First-principles data

Within r2SCAN+SOC, Y₂SiTe (space group P4/mmm, No. 123) is found to have an average volume per atom of 27.2 Å³/atom.
Within r2SCAN+rVV10, inverse perovskite PbBa₃O is found to have a DOS(EF) of 0.023 per eV per atom.
TiRuIrPt (space group Pmmm) was studied in r²SCAN, where its imaginary part of the dielectric constant due to interband transitions at 0.5 eV equals 50, its imaginary part of the dielectric constant due to interband transitions at 0.75 eV equals 29, its imaginary part of the dielectric constant due to interband transitions at 1 eV equals 33, its imaginary part of the dielectric constant due to interband transitions at 1.25 eV equals 29, its imaginary part of the dielectric constant due to interband transitions at 1.5 eV equals 31 and its imaginary part of the dielectric constant due to interband transitions at 2 eV equals 45.
Within r²SCAN, AuCuF₄ (space group P-1, No. 2) is found to have a B0 of 38 GPa.
largely disordered CaCr on amorphous ZrO2 with 2 O/nm² between them was studied in r²SCAN (remark: a learned potential made the glass; this method failed its lab check), where its metal gate effective work function equals 3.567 eV.
AgCsB₂Cl₈ (space group P-3, No. 147) was studied in r2SCAN+rVV10, where its average volume per atom equals 23.8 Å³/atom.
Within r²SCAN, AgVTi (space group I4/mmm, No. 139) is found to have a Drude plasma energy ħΩ_p of 3.75 eV, an rms Fermi velocity ⟨v_F²⟩^(1/2) of 3.28 ×10⁵ m/s, an interconnect figure of merit ρλ of 12.5 ×10⁻¹⁶ Ω m², a ħω_p,min of 3.40 eV, a largest intraband plasma frequency of 3.91 eV and a product of bulk resistivity and mean free path (ρ0λ) along the optimal axis of 11.1 ×10⁻¹⁶ Ω m².
Within r²SCAN, Y₈Si₃PS₄ (space group R-3m, No. 166) is found to have a sulfur 3p band centre (filled states only, Fermi level at zero) of -4.65 eV.
AuPS4 (space group P-1) was studied in HSE06+SOC, where its intrinsic thermopower at 900 K with a scattering rate proportional to the density of states equals -112 μV K⁻¹.
Cr₂V₄N₃ (space group C2, No. 5) was studied in PET-OMat-S (machine-learned potential), where its minimum optical phonon frequency ω_min at the Γ point (imaginary modes negative) equals 186.0 cm⁻¹.
Within r²SCAN, IrNi₂Mn (space group I-4m2, No. 119) is found to have a magnitude of the spin contribution to the manganese magnetic moment in the presence of SOC of 3.38 μB.
MnBi₂YO₆ (space group P1, No. 1) was studied in r2SCAN+U, where its effective electron mass at 4° to the a direction equals 1.3 m_e, its electron effective mass me* (4° off the b-axis) equals 2.1 m_e and its me* at 2° from the ab-plane normal equals 17 m_e.
Ge on Si's site next to O on C's site in 4H-SiC (space group P63mc) was studied in HSE06 (remark: shallow levels aren't counted), where its highest stable charge state equals 2 e and its lowest charge at which the defect is stable equals 0 e.
Pt₃Zr₂ (space group Cmcm, No. 63) was studied in r²SCAN, where its Drude plasma energy ħΩ_p equals 3.49 eV, its rms Fermi velocity ⟨v_F²⟩^(1/2) equals 4.07 ×10⁵ m/s, its interconnect figure of merit ρλ equals 18.0 ×10⁻¹⁶ Ω m², its ħω_p,min equals 3.33 eV, its largest intraband plasma frequency equals 3.67 eV and its product of bulk resistivity and mean free path (ρ0λ) along the optimal axis equals 16.3 ×10⁻¹⁶ Ω m².
NiGa2S4 (space group C2) (at 300 K) was studied in r²SCAN, where its lattice thermal conductivity along the a axis equals 3.9 W/(m K), its phonon thermal conductivity along b equals 3.9 W/(m K) and its κ_lat (c axis) equals 4.8 W/(m K).
Within r²SCAN, Cu₂IrMg₃Y₃ (space group P-62m, No. 189) is found to have a λ at the reflectance dip of 470 nm and a reflectivity at the dip of 42 %.
AgNi₆W (space group P4/mmm, No. 123) was studied in r²SCAN, where its Drude plasma energy ħΩ_p equals 3.01 eV, its rms Fermi velocity ⟨v_F²⟩^(1/2) equals 3.15 ×10⁵ m/s, its interconnect figure of merit ρλ equals 19.3 ×10⁻¹⁶ Ω m², its ħω_p,min equals 1.77 eV, its largest intraband plasma frequency equals 3.47 eV and its product of bulk resistivity and mean free path (ρ0λ) along the optimal axis equals 14.9 ×10⁻¹⁶ Ω m².
Ba3Ag4Sn2 (space group C2/m) was studied in r²SCAN, where its mean atoms-in-molecules (AIM) basin volume for Ba equals 30.0 Å³, its mean atoms-in-molecules (AIM) basin volume for Ag equals 30.7 Å³ and its mean atoms-in-molecules (AIM) basin volume for Sn equals 38.4 Å³.
Within r²SCAN, CuLi₅F₈ (space group R-3m, No. 166) is found to have a Vzz(Cu) of -0.111 ×10²¹ V/m², a quadrupole asymmetry parameter for copper of 0.13, a size of the Cu NMR quadrupolar coupling CQ of 0.592 MHz and a highest zero-field quadrupole resonance frequency of the Cu nuclei of 0.297 MHz.
Within r²SCAN, TiNiAg (space group I4mm) is found to have an optical reflectivity R at 450 nm of 54 %, an optical reflectivity R at 550 nm of 52 %, an optical reflectivity R at 633 nm of 47 % and an optical reflectivity R at 650 nm of 47 %.
Within r2SCAN+rVV10, Bi₂CdCs₄ (space group R-3m, No. 166) is found to have a 5p-projected electron count per Cs site in the occupied bands of 6.0, a centroid of the occupied Cs 5p PDOS (E_VBM = 0) of -9.65 eV, a 4d-projected electron count per Cd site in the occupied bands of 10, a centroid of the occupied Cd 4d PDOS (E_VBM = 0) of -8.63 eV, a 6s-projected electron count per Bi site in the occupied bands of 1.9 and a centroid of the occupied Bi 6s PDOS (E_VBM = 0) of -9.59 eV.
Y3PdPt2In3 (space group P-62m) was studied in r²SCAN, where its unscreened plasma frequency equals 4.0 eV, its root mean square electron velocity on the Fermi surface equals 0.40 ×10⁶ m/s, its density of states at the Fermi level for both spins equals 0.85 per eV per atom, its electron-phonon interaction constant λel-ph equals 0.66, its electron-phonon coupling parameter for transport equals 0.63 and its phonon energy ħω where cumulative λtr(ω) reaches λtr/2 equals 13 meV.
IrEuKH₆ (space group F-43m, No. 216) was studied in r²SCAN, where its ΔE_hull equals 0.0 meV/atom, its cohesive energy (E_coh) equals 3.30 eV per atom, its crystallographic density Dx equals 5.71 g cm⁻³ and its formation energy with SOC equals -0.614 eV per atom.
Within r²SCAN, Ga₅Y₃ (space group Cmcm, No. 63) is found to have a DOS(EF) of 0.49 per eV per atom.
Within r2SCAN+U and HSE06, Mn3O4 (space group Pbcm) is found to have an εs of 19.6.
Within HSE06+D3(BJ), Bi₂Se₃ (space group P-3m1, No. 164) is found to have a calculated min. direct gap of 0.778 eV. When Bi2Se3 (tetradymite, R-3m) is measured, the band gap is 0.27 eV (298 K).
Within HSE06, GaAuTe₂ (space group I-42d, No. 122) (+2.4% uniaxial deformation along [110]) is found to have an average volume per atom of 30.3 Å³/atom.
Within r2SCAN+rVV10, Fm-3m HoS(100) on Fm-3m HfO2(110) is found to have a closest atomic contact across the interface of 2.09 Å and an interfacial dipole of 0.65 eV.
PdFeTi₆ (space group C2/m, No. 12) was studied in r²SCAN, where its rigidity modulus equals 54.2 GPa, its E-modulus equals 143 GPa, its Poisson's ratio equals 0.32, its crystallographic density Dx equals 5.99 g cm⁻³, its bulk modulus B equals 133 GPa and its universal anisotropy index (5G_V/GR + KV/KR − 6) equals 0.55.
Cu₃AsSe₄ (space group Fmm2, No. 42) was studied in PBEsol, where its N(E) within ~0.4 eV of EF equals 0.397 states/eV per atom.
Within r²SCAN, a (100)-oriented PtNi₆Hf₂ surface (space group C2/m, No. 12) (without spin polarization) is found to have an E_surf of 2.25 J/m².
Within PET-OMat-S (machine-learned potential), CuPdPt₂Mg₄ (space group R-3m, No. 166) (remark: without LO-TO splitting) is found to have a highest Γ-point phonon frequency of 294 cm⁻¹.